Calculated properties

PBEsol gives HfSe in I41md a cell volume V (Z = 4) of 150.3 Å³ and a volume per atom of 18.79 Å³.